With r2SCAN, we obtain for Na$_{3}$Sb$_{3}$O$_{14}$As$_{2}$ (space group P2$_{1}$/c, no. 14) a unit cell volume of 563.6 Å³, a number of formula units Z of 2 and a volume per atom of 12.81 Å³. Calculations on ZnMn$_{2}$S$_{3}$ (space group Immm, no. 71) with MACE-MPA-0 (machine-learned potential) (remark: not the ground state) yield a unit cell volume of 205.5 Å³ and a number of formula units Z of 2. Calculations on Ru$_{2}$Ni$_{2}$LaBaGe$_{4}$ (space group C222, no. 21) with MACE-MPA-0 (machine-learned potential) yield a unit cell volume (Z = 2) of 393.6 Å³. With r2SCAN, we obtain for Sn$_{3}$In$_{4}$AuBa$_{2}$ (space group P$\bar{4}$m2, no. 115) a unit cell volume of 302.8 Å³ and a number of formula units Z of 1. Calculations on ZnHg$_{3}$SeS$_{2}$Te (space group Cm, no. 8) with r2SCAN yield a unit cell volume of 436.9 Å³ and a number of formula units Z of 2. With r2SCAN+rVV10, we obtain for TcAl$_{4}$CdS$_{8}$ (space group R3m, no. 160) a unit cell volume (hexagonal axes) of 778.3 Å³, a number of atoms in the cell of 42 and a volume per atom of 18.53 Å³. Calculations on V$_{2}$MoBaO$_{8}$ (space group P$\bar{3}$m1, no. 164) with r2SCAN yield a unit cell volume (12 atoms) of 191.6 Å³ and a volume per atom of 15.97 Å³. With BLYP, we obtain for monoclinic perovskite bismuth manganese trioxide (space group C2/c, no. 15) a unit cell volume of 541.6 Å³, a number of formula units Z of 8 and a volume per atom of 13.54 Å³.